Simulation summary

According to SevenNet-l3i5 (machine-learned potential), AlMoCo6 (space group P-6m2) has a unit-cell volume of 91.58 Å³ and a number of atoms in the cell of 8.
At the DFT (r2SCAN) level, NiPt9Zn2 (space group P4/mmm) shows a unit-cell volume (Z = 1) of 175.3 Å³ and a volume per atom of 14.61 Å³.
At the HSE06+D3 level, C3H5AuIN (space group P2_1/m) shows a unit-cell volume of 339.9 Å³ and a number of formula units Z of 2.
At the r2SCAN+rVV10 level, Zn4CrON4 (space group I-4) shows a unit-cell volume of 224.6 Å³, a number of atoms in the cell of 20 and a volume per atom of 11.23 Å³.
According to DFT (PBE), K2Mn2S3 (space group P2_1/m) has a unit-cell volume (14 atoms) of 368.3 Å³ and a volume per atom of 26.31 Å³.
At the DFT (r2SCAN) level, LiNb3O6 (space group C2/m) shows a unit-cell volume of 466.8 Å³, a number of formula units Z of 4 and a volume per atom of 11.67 Å³.
At the DFT (r2SCAN) level, Mg2SiO4 (space group Cmc21) shows a unit-cell volume of 242.8 Å³ and a number of atoms in the cell of 28.
At the DFT (r2SCAN) level, AuInTe2 (space group R-3m) shows a unit-cell volume (hexagonal axes, Z = 3) of 415.9 Å³ and a volume per atom of 34.66 Å³.
According to HSE06+D3, HfCuSb2 (space group I-42d) has a unit-cell volume (16 atoms) of 329.1 Å³.
At the PET-OMat-S (machine-learned potential) level, AgZn2AlTe4 (space group I-42m) shows a unit-cell volume of 488.0 Å³ and a number of formula units Z of 2.
At the vdW-DF-C09 level, Cs2HgSe (space group Fm-3m) shows a unit-cell volume of 576.3 Å³, a number of formula units Z of 4 and a volume per atom of 36.02 Å³.
According to r2SCAN+rVV10, MgHgI3 (space group C2/m) has a unit-cell volume of 751.2 Å³ and a number of atoms in the cell of 20.